According to DFT (PBEsol), BaSi₇P₁₀ (P1, no. 1) has a unit-cell volume (Z = 1) of 361.4 Å³.

At the r2SCAN meta-GGA level, BaBOF₃ (Cc, no. 9) shows a unit-cell volume of 610.1 Å³ and a number of atoms in the cell of 48.

According to r2SCAN meta-GGA, Cu₃KP₃O₈F₆ (C2/c, no. 15) has a unit-cell volume (84 atoms) of 1099 Å³ and a volume per atom of 13.08 Å³.

At the r2SCAN meta-GGA level, Pd₃KB (P6/mmm, no. 191) shows a unit-cell volume of 158.5 Å³ and a number of formula units Z of 2.

According to r2SCAN meta-GGA, NiRhSi₄ (R3̄m, no. 166) has a unit-cell volume (hexagonal axes, Z = 3) of 251.5 Å³ and a volume per atom of 13.97 Å³.

At the DFT (PBEsol) level, Ti₃TaC₂N₂ (P4/mmm, no. 123) shows a unit-cell volume (Z = 1) of 79.22 Å³.

At the rev-vdW-DF2 level, SnSrS₂ (Pmc2₁, no. 26) shows a unit-cell volume of 216.3 Å³ and a number of atoms in the cell of 8.

According to HSE06 hybrid DFT, MgSb2O6 (C2/m) has a unit-cell volume (18 atoms) of 221.9 Å³ and a volume per atom of 12.33 Å³.